First-principles data

1. C26H20CoN10S2 [C2/m, monoclinic]: r2SCAN+rVV10 vib. entropy (50 K) 83 J/(mol K), vib. entropy (100 K) 206 J/(mol K), vib. entropy (200 K) 425 J/(mol K), vib. entropy (298 K) 620 J/(mol K), vib. entropy (600 K) 1145 J/(mol K), vib. entropy (1000 K) 1687 J/(mol K)
2. AgTiVO5 [P21/c]: PET-MAD, harmonic, at constant volume, on a structure that the potential relaxed and DFT didn't harmonic heat capacity at 298 K by a learned potential 154.4 J/(mol K)
3. non-crystalline Si55H45 (at.%, 2.042 g/cm3): r2SCAN+rVV10 (remark: a learned potential made the glass) vibrational entropy at room temperature 1.68 k_B per atom, zero-point energy 129 meV per atom
4. CoRu2 [P-3m1, trigonal], (0001) surface, 12.6 Å film: PBEsol+DMFT electronic specific heat coefficient 19.137 mJ/(mol K²)
5. AlNb4C2P [P-6m2, hexagonal]: r²SCAN E_above_hull 36 meV per atom, cohesive energy 6.72 eV atom⁻¹, DOS at the Fermi level 0.38 per eV per atom, bare Sommerfeld coefficient 7.12 mJ/(mol K²), mass density 6.65 g/cm³
6. VPd3Au2 [Cmmm]: r²SCAN E_above_hull 0.0 meV per atom, cohesive energy 4.18 eV atom⁻¹, DOS at the Fermi level 0.53 per eV per atom, bare Sommerfeld coefficient 7.50 mJ/(mol K²), mass density 13.56 g/cm³, heat of formation with spin-orbit effects included -0.221 eV atom⁻¹
7. Zr2Se3 [Cc, monoclinic]: r²SCAN E_above_hull 0.0 meV per atom, cohesive energy 5.38 eV atom⁻¹, DOS at the Fermi level 0.50 per eV per atom, bare Sommerfeld coefficient 5.90 mJ/(mol K²), mass density 5.95 g/cm³
8. YNiLiSi2 [I-4m2]: PBEsol+DMFT electronic specific heat coefficient 5.070 mJ/(mol K²)
9. Al3CoZr3Si2 [P-62m, hexagonal]: r²SCAN E_above_hull 47 meV per atom, cohesive energy 5.37 eV atom⁻¹, DOS at the Fermi level 0.44 per eV per atom, bare Sommerfeld coefficient 9.27 mJ/(mol K²), mass density 5.27 g/cm³
10. Al2PdIr2MnTi2 [P-4m2, tetragonal]: PBEsol+DMFT electronic specific heat coefficient 7.520 mJ/(mol K²)
11. NbSb2 [C2/m, monoclinic]: r²SCAN heat capacity C_v at 50 K 21.9 J/(mol K), heat capacity C_v at 100 K 50.1 J/(mol K), heat capacity C_v at 200 K 66.9 J/(mol K), heat capacity C_v at 298 K 71.1 J/(mol K), heat capacity C_v at 600 K 73.8 J/(mol K), heat capacity C_v at 1000 K 74.4 J/(mol K)
12. Ni2CoRu [R-3m, rhombohedral]: PBEsol+DMFT electronic specific heat coefficient 47.36 mJ/(mol K²)